{"compound": "rhombohedral Zr3S2Se4", "space_group": "R3", "method": "GFN1-xTB (tight binding)", "remark": "doubtful: it relaxed to a cell whose proportions differ from the given one's by over 8%", "lowest zone-center optical phonon frequency (negative if imaginary) [1/cm]": 48.21}
{"compound": "rhombohedral Pt2Ag3", "space_group": "R-3m", "method": "EAM (force field)", "lowest zone-center optical phonon frequency (negative if imaginary) [1/cm]": 37.68}
{"compound": "CsTlF2", "space_group": "Amm2", "method": "optB88-vdW", "remark": "doubtful: it relaxed to a cell whose proportions differ from the given one's by over 8%", "lowest zone-center optical phonon frequency (negative if imaginary) [1/cm]": 26.98}
{"compound": "tetragonal TaAu", "space_group": "P4/mmm", "system": "constrained to the TaPt lattice", "method": "PET-OMat-S (machine-learned potential)", "lowest zone-center optical phonon frequency (negative if imaginary) [1/cm]": 118.0}
{"compound": "tetragonal Mg2CdZnTe4", "space_group": "P-42m", "method": "PBEsol+U", "lowest zone-center optical phonon frequency (negative if imaginary) [1/cm]": 40.62, "average high-frequency dielectric constant": 7.042, "directionally averaged long-wavelength refractive index": 2.654, "optical birefringence (extraordinary minus ordinary)": -0.030}
{"compound": "hexagonal TaW2ReP4", "space_group": "P-6m2", "method": "PET-OMat-S (machine-learned potential)", "lowest zone-center optical phonon frequency (negative if imaginary) [1/cm]": 89.18}
{"compound": "Al8Si", "space_group": "I4/mmm", "method": "PET-MAD-S 1.6 (machine-learned potential)", "lowest zone-center optical phonon frequency (negative if imaginary) [1/cm]": 105.1}
{"compound": "rhombohedral AgAlS2", "space_group": "R-3m", "method": "PBEsol", "lowest zone-center optical phonon frequency (negative if imaginary) [1/cm]": 68.19}
{"compound": "trigonal MgCd5S2Te4", "space_group": "P3m1", "method": "r2SCAN", "lowest zone-center optical phonon frequency (negative if imaginary) [1/cm]": 19.86}
{"compound": "cubic LiScNiSi", "space_group": "F-43m", "method": "r2SCAN", "lowest zone-center optical phonon frequency (negative if imaginary) [1/cm]": 211.2, "optical birefringence (extraordinary minus ordinary)": 0.000}
{"compound": "monoclinic Y2ScPt6Pd3", "space_group": "C2/m", "method": "PBEsol", "lowest zone-center optical phonon frequency (negative if imaginary) [1/cm]": 76.89}
{"compound": "CdBe2STe2", "space_group": "C222", "method": "PET-OMAD-S (machine-learned potential)", "lowest zone-center optical phonon frequency (negative if imaginary) [1/cm]": 30.17}
{"compound": "rhombohedral Nb2GaP", "space_group": "R-3m", "system": "constrained to the Zr2GaP lattice", "method": "PBEsol", "lowest zone-center optical phonon frequency (negative if imaginary) [1/cm]": 133.3, "phonon-limited in-plane resistivity ρab at 300 K [μΩ cm]": 72.12, "c-axis electron-phonon resistivity at 300 K [μΩ cm]": 66.99, "dimensionless electron–phonon coupling λel-ph": 1.132, "electronic mean free path ℓ at 300 K [nm]": 1.906}
{"compound": "monoclinic CaSnC4N4S4", "space_group": "C2", "method": "PET-OMAD-S (machine-learned potential)", "lowest zone-center optical phonon frequency (negative if imaginary) [1/cm]": 48.96}
{"compound": "rhombohedral Sb2Se2Te", "space_group": "R3m", "system": "under uniaxial strain of +2.4% in the [1-100] direction, other dimensions fixed", "method": "SevenNet-l3i5+D3(BJ) (machine-learned potential)", "lowest zone-center optical phonon frequency (negative if imaginary) [1/cm]": 34.66}
{"compound": "orthorhombic V2MoO8", "space_group": "Cmm2", "system": "under uniaxial strain of +2% in the [100] direction, other dimensions fixed", "method": "PBEsol", "lowest zone-center optical phonon frequency (negative if imaginary) [1/cm]": -201.6}